First-principles data

formula & symmetry & method & remark & result \\
\hline
Ca3O12Ru2Zn5 & R32, #155 & optB88-vdW & another spin order may be lower & total spin moment 3.98 μB/formula unit \\
Cs2PbCdTe4 & I-42m & r2SCAN+rVV10 & - & total spin moment 0.00 μB/formula unit \\
nickel monoboride & Pmma, #51 & r2SCAN & - & total magnetic moment 0.00 μB/formula unit \\
Co5NiPt6 & Immm, #71 & PBEsol & - & magnetic moment 12.11 μB/formula unit \\
realgar (arsenic(II) sulfide) & - & r2SCAN+rVV10 & - & net magnetic moment 0.00 μB per formula unit \\
Nd4O22Si4V5 & P-1, #2 & r2SCAN+U & 4f moments left out; the magnetic order is undecided & net moment m per formula unit 9.00 μ_B \\
CaMg2Si2Sr & Pmc21, #26 & r2SCAN & - & total spin moment 0.00 μB/formula unit \\
CoH6RbSr & P63mc, #186 & PBE & - & net moment 0.00 μB/formula unit \\
AlCaCdFeO5 & P212121, #19 & r2SCAN & - & magnetic moment 0.00 μB per formula unit \\
O2PbSr & R-3m, #166 & r2SCAN & - & M_tot 0.00 μB per formula unit \\
rocksalt rubidium iodide & Fm-3m, #225 & r2SCAN & - & total magnetic moment 0.00 μB per formula unit \\
HfLa2N2O2 & Pbam, #55 & r2SCAN & - & total spin moment per formula unit 0.00 μB \\
orthorhombic zinc germanium dinitride & - & PBE & - & total spin moment per formula unit 0.00 μB \\
Ni7Ru & Fm-3m, #225 & r2SCAN & - & magnetic moment per formula unit 7.21 μB \\
LaMgO6TeTl & P4/nmm, #129 & r2SCAN+rVV10 & - & magnetic moment 0.00 μB/formula unit \\
Br2Cl4Cs2PbSn & P21/m, #11 & r2SCAN+rVV10 & - & net moment per formula unit 0.00 μB \\